DFT results

compound & space group & theory & result \\
\hline
KLi2NpBr6 & R3 & r2SCAN+U & average atomic basin volume of potassium from Bader analysis 21.8 Å³; average atomic basin volume of lithium from Bader analysis 4.2 Å³; average atomic basin volume of neptunium from Bader analysis 23.0 Å³; average atomic basin volume of bromine from Bader analysis 41.4 Å³ \\
Sr2AuTe & Cmcm, no. 63 & r2SCAN+rVV10 & average atomic basin volume of strontium from Bader analysis 21.0 Å³; average atomic basin volume of gold from Bader analysis 40.2 Å³; average atomic basin volume of tellurium from Bader analysis 51.2 Å³ \\
MoCl3 & P-31c, no. 163 & r2SCAN+U+rVV10 & average atomic basin volume of molybdenum from Bader analysis 13.9 Å³; average atomic basin volume of chlorine from Bader analysis 27.7 Å³ \\
BaCu2Te2 & I4/mmm, no. 139 & r2SCAN+rVV10 & average atomic basin volume of barium from Bader analysis 27.7 Å³; average atomic basin volume of copper from Bader analysis 15.2 Å³; average atomic basin volume of tellurium from Bader analysis 34.4 Å³ \\